Zn2Al [Fm-3m]
functional: HSE06 hybrid DFT
volume of the conventional unit cell (12 atoms): 221.4 Å³

tetragonal CoTi₂ [I4/mcm, no. 140]
functional: PET-OMat-S (machine-learned potential)
cell volume (Z = 4): 177.2 Å³
volume per atom: 14.76 Å³

rhombohedral AlCa₃O₁₂TbTi₃ [R3, no. 146]
functional: B3LYP
unit cell volume (hexagonal axes, 60 atoms): 731.4 Å³

AlN
functional: MS2
conventional cell volume (4 atoms): 41.87 Å³

Sr2Zn2Al [Immm]
functional: r2SCAN meta-GGA
volume of the unit cell: 264.7 Å³
number of atoms in the cell: 10

perovskite CaO₃Pb
functional: r2SCAN meta-GGA
cell volume V (Z = 4): 273.6 Å³

tetragonal Ag₂O₄SiZn [I-4, no. 82]
functional: HSEsol
volume of the unit cell (16 atoms): 201.8 Å³

trigonal STe₂Zn₃ [P-3m1, no. 164]
functional: vdW-DF-cx
cell volume V: 123.9 Å³
number of formula units Z: 1